crystal	symmetry	theory	remark	result
Sc$_{2}$Au	I4/mmm	MS1	-	unit cell volume (6 atoms) 130.9 Å³
BaCu$_{3}$O$_{4}$	Cmmm	SevenNet-l3i5 (machine-learned potential)	-	cell volume 248.7 Å³; number of atoms in the cell 16
CoBe4C	Cmcm	PBE	-	volume of the conventional unit cell 184.6 Å³; number of formula units Z 4
C$_{13}$H$_{11}$Br$_{2}$N$_{2}$Sb	Cm	r2SCAN	doubtful: two programs disagree under PBEsol	unit cell volume 757.7 Å³; number of formula units Z 2; volume per atom 13.06 Å³
RbNa$_{5}$	P$\bar{3}$m1	MACE-MPA-0 (machine-learned potential)	-	unit-cell volume (Z = 1) 271.2 Å³; volume per atom 45.19 Å³
Al2O3	P63/mmc	r2SCAN	-	unit cell volume 90.29 Å³; number of formula units Z 2
BaMn$_{2}$(PO$_{4}$)$_{2}$	R$\bar{3}$	r2SCAN+U	-	cell volume (hexagonal axes) 494.1 Å³; number of atoms in the cell 39; volume per atom 12.67 Å³
Mg$_{3}$Sn$_{3}$Se$_{2}$Te$_{4}$	C2/m	PBEsol	-	volume of the unit cell (Z = 2) 649.4 Å³
BaCuAgO$_{2}$	C2/c	SevenNet-0 (machine-learned potential)	-	unit cell volume 367.1 Å³; number of atoms in the cell 20
Nb$_{5}$C$_{2}$N$_{3}$	R$\bar{3}$m	PBE	-	unit-cell volume (hexagonal axes, Z = 3) 331.1 Å³
AlB$_{3}$N$_{4}$	C2/m	PBE+D3(BJ)	-	cell volume 311.0 Å³; number of formula units Z 4
RuWO$_{5}$	Amm2	PBE	-	conventional cell volume (14 atoms) 184.5 Å³
BaCu$_{2}$Ga	R$\bar{3}$m	AM05	-	volume of the unit cell (hexagonal axes) 263.9 Å³; number of atoms in the cell 12
MnFeCo$_{3}$Ni$_{3}$	C2/m	MACE-MPA-0 (machine-learned potential)	-	volume of the conventional unit cell (Z = 2) 180.7 Å³
CsLi$_{3}$Nb$_{4}$S$_{12}$	Im$\bar{3}$	MACE-MPA-0 (machine-learned potential)	-	volume of the conventional unit cell 826.4 Å³; number of atoms in the cell 40
YRh$_{3}$Ga$_{2}$	P6/mmm	r2SCAN	-	unit cell volume (6 atoms) 101.0 Å³